Computed values

DFT-PBE gives intermetallic Pd<sub>4</sub>Ga in #87 a net magnetic moment of 0.00 μB/formula unit. BEEF-vdW predicts that intermetallic Cr<sub>3</sub>Pt in #223 has a total spin moment of 0.00 μB/formula unit. DFT-r2SCAN gives intermetallic LiCaAl<sub>2</sub> in #166 a magnetic moment of 0.00 μB/formula unit. DFT-r2SCAN gives Ti5CuSb2 in I4/mcm a magnetic moment of 0.00 μB/formula unit. DFT-r2SCAN gives AgBi8Sc7(BO3)16 in P-1 a total magnetic moment per formula unit of 0.00 μB. DFT-r2SCAN predicts that Sn<sub>3</sub>Zn<sub>3</sub>Sb<sub>6</sub>O<sub>16</sub> in #49 has a total spin moment of 0.00 μB/formula unit. DFT-r2SCAN gives Mn3B4 in Immm a net magnetic moment of 7.03 μB per formula unit. r2SCAN+U predicts that KCrVF6 in I-4m2 has a magnetic moment of 0.00 μB per formula unit. DFT-r2SCAN predicts that YHfF<sub>7</sub> (yttrium hafnium fluoride) in #4 has a magnetic moment of 0.00 μB per formula unit. DFT-r2SCAN gives BaY<sub>2</sub>FeO<sub>5</sub> (barium yttrium iron oxide) in #127 (remark: another spin order may be lower) a total spin moment of 4.00 μB per formula unit. DFT (LDA) gives Mn2CoZn in F-43m (remark: another spin order may be lower) a total spin moment of 6.84 μB/formula unit. DFT-r2SCAN predicts that TbCu2Al3 in P6/mmm, no. 191 (remark: 4f moments left out) has a total magnetic moment of 0.00 μB per formula unit. r2SCAN+rVV10 gives Bi<sub>2</sub>RuFeO<sub>6</sub> (bismuth ruthenium iron oxide) in #146 (remark: another spin order may be lower) a magnetic moment of 4.89 μB per formula unit. BEEF-vdW predicts that Fe<sub>2</sub>RuIrSr<sub>2</sub>Ge<sub>4</sub> in #21 (remark: another spin order may be lower) has a total magnetic moment of 2.89 μB/formula unit. r2SCAN+rVV10 predicts that YNbF6 in P-1 has a magnetic moment per formula unit of 0.00 μB. DFT-r2SCAN gives YMgCu in P-62m a total magnetic moment per formula unit of 0.00 Bohr magnetons.